{"compound": "Zn4B2S6O25", "space_group": "P-3, No. 147", "method": "r2SCAN", "vibrational entropy (50 K) [J/(mol K)]": 48, "vibrational entropy (100 K) [J/(mol K)]": 166, "vibrational entropy (200 K) [J/(mol K)]": 400, "vibrational entropy (298 K) [J/(mol K)]": 603, "vibrational entropy (600 K) [J/(mol K)]": 1077, "vibrational entropy (1000 K) [J/(mol K)]": 1495}
{"compound": "ZrIrSb", "space_group": "F-43m", "method": "r2SCAN", "lowest optical phonon at the zone centre (negative if imaginary) [cm⁻¹]": 170.1, "mean linear thermal expansion coefficient at 300 K [10⁻⁶/K]": 6.418, "mean Grüneisen parameter at 300 K": 1.696, "heat capacity at constant pressure at 300 K [J/(mol K)]": 71.67, "entropy at 298.15 K [J/(mol K)]": 100.77}
{"compound": "AgMg5S6", "space_group": "C2/m", "method": "r2SCAN", "energy above hull [meV/atom]": 71, "cohesive energy [eV/atom]": 3.77, "states at Fermi level [per eV per atom]": 0.36, "unenhanced Sommerfeld coefficient [mJ/(mol K²)]": 10.2, "density [g/cm³]": 3.26}
{"compound": "Y3IrPdAgIn3", "space_group": "P-6, No. 174", "method": "r2SCAN", "energy above hull [meV/atom]": 0.0, "cohesive energy [eV/atom]": 4.50, "states at Fermi level [per eV per atom]": 0.54, "unenhanced Sommerfeld coefficient [mJ/(mol K²)]": 11.34, "density [g/cm³]": 8.52, "formation energy with spin-orbit coupling [eV/atom]": -0.756}
{"compound": "BaCu3O4", "space_group": "Cmmm, No. 65", "system": "under uniaxial strain of +1.5% in the [001] direction", "method": "PBEsol+DMFT", "electronic heat capacity coefficient γ [mJ/(mol K²)]": 24.424}
{"compound": "RbS3", "space_group": "P-1, No. 2", "method": "r²SCAN+rVV10", "isochoric heat capacity (50 K) [J/(mol K)]": 43.6, "isochoric heat capacity (100 K) [J/(mol K)]": 65.6, "isochoric heat capacity (200 K) [J/(mol K)]": 82.8, "isochoric heat capacity (298 K) [J/(mol K)]": 90.0, "isochoric heat capacity (600 K) [J/(mol K)]": 96.8, "isochoric heat capacity (1000 K) [J/(mol K)]": 98.8}
{"compound": "RuNi4", "space_group": "Immm", "system": "(010) surface, 5.3 Å film", "method": "PBEsol+DMFT", "electronic heat capacity coefficient γ [mJ/(mol K²)]": 54.60}
{"compound": "AuGeNbO5", "space_group": "P3, No. 143", "method": "PET-MAD, harmonic, at constant volume, on a structure that the potential relaxed and DFT didn't", "harmonic heat capacity at 298 K by a learned potential [J/(mol K)]": 152.0}
{"compound": "Sr3SnOS4", "space_group": "I-43m, No. 217", "method": "PET-MAD, harmonic, at constant volume, on a structure that the potential relaxed and DFT didn't", "harmonic heat capacity at 298 K by a learned potential [J/(mol K)]": 202.5}
{"compound": "TiV2C", "space_group": "P4/nmm, No. 129", "system": "double counting: fixed, bands: r2scan, kelvin: 600", "method": "r²SCAN+DMFT at 600 K with a fixed double counting", "magnetic ions' share of the states at the poorer edge of the gap by DMFT, taken as 0 if there is no gap or a wide band sets it [%]": 0.00, "electronic heat capacity coefficient by DMFT [mJ/(mol K²)]": 10.4}
{"compound": "AgNi2VS4", "space_group": "P-42m, No. 111", "system": "(001)-plane biaxial strain: +2%", "method": "PBEsol+DMFT", "electronic heat capacity coefficient γ [mJ/(mol K²)]": 57.168}
{"compound": "TbNiGe2", "space_group": "Cmcm, No. 63", "method": "r2SCAN", "energy above hull [meV/atom]": 0.0, "states at Fermi level [per eV per atom]": 0.39, "unenhanced Sommerfeld coefficient [mJ/(mol K²)]": 3.68, "density [g/cm³]": 8.56}